Calculated properties

scandium niobium silicide (ScNbSi) (space group No. 129) by r2SCAN+D3(BJ) -> volume of the conventional unit cell 109.6 Å³, number of atoms in the cell 6, volume per atom 18.27 Å³
Li3MoS3F3 (space group R3) by PBEsol -> cell volume V (hexagonal axes) 446.7 Å³, number of formula units Z 3
MgCd₃S₃Se (space group No. 47) by MACE-MPA-0 (machine-learned potential) -> volume of the conventional unit cell 167.1 Å³, number of formula units Z 1
KSbSe2 (space group R-3m) by PET-OMat-S+D3(BJ) (machine-learned potential) -> conventional cell volume (hexagonal axes, 12 atoms) 343.2 Å³
ordered K₀.₅Na₀.₅InI₂ (space group No. 10) by PET-OMAD-S (machine-learned potential) -> unit cell volume (8 atoms) 312.5 Å³, volume per atom 39.06 Å³
lacunar spinel GaNb₄Se₈ by r²SCAN -> unit cell volume 1155 Å³, number of formula units Z 4, volume per atom 22.21 Å³
CsBa2SnS4Cl (space group P21/c) by revPBE -> unit cell volume 1217 Å³, number of atoms in the cell 36
ordered Sn₀.₂₅Ge₀.₁₂₅Si₀.₆₂₅ (space group No. 8) by PBEsol -> cell volume 376.7 Å³, number of atoms in the cell 16, volume per atom 23.54 Å³